Computed values

compound & space group & functional & result \\
\hline
KGeNO & Pca21 & r2SCAN & unit cell volume 242.5 Å³; number of atoms in the cell 16 \\
perovskite CoKF$_{3}$ & Pm$\bar{3}$m & PBE & cell volume V 68.63 Å³; number of atoms in the cell 5 \\